{"formula": "monoclinic Bi3PS3", "sg": "P2_1/m", "case": "neutral antisite Bi on the P sublattice, 28-atom cell, μi = μi(pure element)", "xc": "r²SCAN-L", "remark": "doubtful: it includes the strain energy of another functional's geometry", "ΔEf [eV]": 0.83}
{"formula": "CsMnO4", "sg": "Pnma", "case": "neutral Mn vacancy, Mn-rich", "xc": "DFT-r2SCAN", "ΔEf [eV]": 6.34}
{"formula": "orthorhombic Ca5TaN4F2", "sg": "Amm2", "case": "neutral vacancy on the N sublattice (5-fold site), 36-atom cell, μi = μi(pure element)", "xc": "r²SCAN+SOC", "remark": "doubtful: it includes the strain energy of another functional's geometry", "ΔEf [eV]": 3.47}
{"formula": "hexagonal La5Pb3Sb", "sg": "P6_3/mcm", "case": "neutral vacancy on the Pb sublattice, 36-atom cell, μi = μi(pure element)", "xc": "DFT-r2SCAN", "ΔEf [eV]": 2.91}
{"formula": "tetragonal Ga4SnSb2Te", "sg": "I-42m", "case": "neutral vacancy on the Te sublattice, in the tellurium-rich limit", "xc": "r²SCAN+rVV10", "ΔEf [eV]": 3.47}
{"formula": "tetragonal TaWMo14", "sg": "P4/mmm", "case": "neutral antisite Ta on the Mo sublattice (site 5 of 5), 32-atom cell, μi = μi(pure element)", "xc": "PET-MAD-S 1.6 (machine-learned potential)", "ΔEf [eV]": -0.31}
{"formula": "tetragonal Ba2Zn3Ga4Sn", "sg": "P-4m2", "case": "neutral vacancy on the Ga sublattice (site 2 of 3), 30-atom cell, μi = μi(pure element)", "xc": "DFT-r2SCAN", "ΔEf [eV]": 0.92}
{"formula": "monoclinic RbK3Au2Sb2", "sg": "Pm", "case": "neutral vacancy on the Au sublattice, 32-atom cell, μi = μi(pure element)", "xc": "DFT (LDA)", "remark": "doubtful: it includes the strain energy of another functional's geometry", "ΔEf [eV]": 1.21}
{"formula": "benitoite-type BaTiSi3O9", "case": "neutral vacancy on the O sublattice, lattice site 12l, (x, y, z) = (0.1, 0.42, 0.11), oxygen-rich environment", "xc": "DFT-r2SCAN", "ΔEf [eV]": 5.88}
{"formula": "monoclinic Sc2In3GaN6", "sg": "Pm", "case": "neutral vacancy on the Sc sublattice (site 1 of 2), 24-atom cell, μi = μi(pure element)", "xc": "DFT-r2SCAN", "ΔEf [eV]": 9.59}
{"formula": "tetragonal PuNTe", "sg": "P4/nmm", "case": "neutral vacancy on the N sublattice, 24-atom cell, μi = μi(pure element)", "xc": "rVV10", "ΔEf [eV]": 1.21}
{"formula": "cubic NbWMo2", "sg": "Fm-3m", "case": "neutral antisite Mo on the W sublattice, 32-atom cell, μi = μi(pure element)", "xc": "BEEF-vdW", "remark": "doubtful: it includes the strain energy of another functional's geometry", "ΔEf [eV]": 0.07}